Computed values

Ag6CoF12 (P-1) by DFT-HSE06 => calculated spin-resolved band gap (one channel) 2.57 eV
Sr2GaTiO6 (Fm-3m) by DFT-HSE06 => calculated spin-resolved band gap (one channel) 5.29 eV